First-principles data

CoIr3 (space group Pm-3m), biaxially strained by +2.4% in the (001) plane, cell otherwise fixed by PET-OMAD-S (machine-learned potential) → E_strained − E_unstrained 34.61 meV/atom, mean in-plane stress (negative in compression) 16.80 GPa
Ba2MgBi2 (space group Cmc21), electrons by HSE06 + spin-orbit coupling → S (300 K, doping 1e+18 cm⁻³) -240 uV/K, S (300 K, doping 1e+19 cm⁻³) -133 uV/K, S (300 K, doping 1e+20 cm⁻³) -59 uV/K
amorphous Zr0.75Ni0.25 by r²SCAN (remark: a learned potential made the glass; not converged) → Seebeck coefficient at room temperature 0.4 uV/K
ZnBeSi2As4 (space group I-4) by PET-MAD-S 1.6 (machine-learned potential) → lowest zone-center optical phonon frequency (negative if imaginary) 103.6 cm^-1, lattice thermal conductivity at room temperature, averaged over x, y and z 40.85 W/(m·K), κ_lat ⊥ c at room temperature 42.49 W/(m·K), c-axis phonon thermal conductivity κph at room temperature 37.59 W/(m·K), orientation-averaged phonon thermal conductivity at room temperature for isotopically pure material 42.87 W/(m·K)
SnGe (space group Pmna), +2% strain applied along the [010] axis by r²SCAN → lowest zone-center optical phonon frequency (negative if imaginary) 39.34 cm^-1
Rh3Mg2In (space group P4/mmm) by rev-vdW-DF2 → density of electronic states g(E) within roughly 0.2 eV on either side of the Fermi level 0.441 states/eV per atom
Y12Fe5C15 (space group P-62m) by r²SCAN → n(Y 4d) per atom summed over filled states 1.9, yttrium 4d band centre (filled states only, Fermi level at zero) -3.19 eV, n(Fe 3d) per atom summed over filled states 6.6, iron 3d band centre (filled states only, Fermi level at zero) -2.95 eV, n(C 2p) per atom summed over filled states 3.3, carbon 2p band centre (filled states only, Fermi level at zero) -3.66 eV
ZrTi2Pd3 (space group P4/mmm) by r²SCAN → bandwidth of hyperbolic dispersion 0.00 eV, average interband dielectric loss factor ε″ over the 800–2500 nm band 45
Nb2GeC MAX phase, (20-21) slab by r²SCAN → surface formation energy 2.1 J/m²
CaIr2Sb2 (space group P4/nmm) by r²SCAN → Re εr at 633 nm wavelength -4.2, imaginary part of the dielectric constant at a wavelength of 633 nm 14
MgHg2ZnSe4 (space group Ama2) by LDA (remark: doubtful: it includes the strain energy of another functional's geometry) → ΔE relative to the I-42m configuration 9.556 meV/atom
InSb(111)A (F-43m) with a Ta2AlC(0001) (P63/mmc) overlayer by r²SCAN+rVV10 with HSE06 band edges (remark: this method failed a lab check: a barrier's change between two metals on one substrate) → n-type Schottky barrier height -0.0505 eV, p-type Schottky barrier height 0.139 eV
Ca2LaNi3Pt6 (space group R-3m) by r²SCAN → calculated bandgap energy 0.0 eV
WMoTe2S2 (space group P-6m2), 300 K by r²SCAN+rVV10 → median phonon group velocity (heat-carrying modes, minimum-κ direction) 1.4 km s⁻¹, median relaxation time τ of the heat carriers in the most thermally resistive direction 110 ps
SnO(SeO3) (space group Ima2), 300 K by r²SCAN → thermal-conductivity-weighted median phonon group velocity 2.3 km s⁻¹
Mg6HfO8 (space group Fm-3m) by HSE06+BSE → Eb^exc of the direct-exciton ground state 1.088 eV, lowest bright exciton energy 5.257 eV, BSE refractive index at 589 nm 1.829
Cs3Rb2ReO6 (space group C2/m) by r²SCAN → hole effective mass along [101] 2.9 m_0, hole effective mass along [10−1] 12 m_0, hole effective mass along b 32 m_0
SrB2PtO6 (space group R-3) by PBEsol (remark: without LO-TO splitting) → maximum zone-center phonon frequency (no LO-TO splitting) 1263 cm^-1
AgGaGeS4 (space group I-4), missing sulfur atom, under the most favorable growth conditions for the defect by r²SCAN with HSE06 band edges → ΔEf(q = +2) with the Fermi energy at the VBM -0.05 eV, ΔEf(q = +1) with the Fermi energy at the VBM 1.19 eV, ΔEf(q = 0) with the Fermi energy at the VBM 1.53 eV, ΔEf(q = -1) with the Fermi energy at the VBM 3.42 eV, ΔEf(q = -2) with the Fermi energy at the VBM 5.94 eV
W3SSe5 (space group P3m1), in the Zr3SSe5 lattice by rVV10 → lowest zone-center optical phonon frequency (negative if imaginary) 12.79 cm^-1
CaCuIn4 (space group Cmcm) by r²SCAN → stiffness coefficient c44 22.6 GPa, stiffness coefficient c55 36.5 GPa, stiffness coefficient c66 19.3 GPa
PtAg4Sn (space group C2/m) by r²SCAN → lowest zone-center optical phonon frequency (negative if imaginary) 55.91 cm^-1
InGaZnO4 (space group P2/m), pair made of a lithium substitutional on zinc and a lithium substitutional on zinc, alloy in an ordered configuration by HSE06 (remark: the host may rearrange around Li_Zn–Li_Zn(0)) → complex binding energy (Li_{Zn}⁰ + Li_{Zn}⁰ → (Li_{Zn}-Li_{Zn})⁰, positive = bound) 0.32 eV
GaAlSe3 (space group Cc), (010) surface, ending in half a plane of Ga2Se2 over AlSe2 by r²SCAN+rVV10 → surface formation energy 0.6 J/m²